{"compound": "Hf1 N3 Sc2", "space_group": "P-3m1, #164", "method": "r²SCAN", "mean atomic volume [A^3/atom]": 11.4}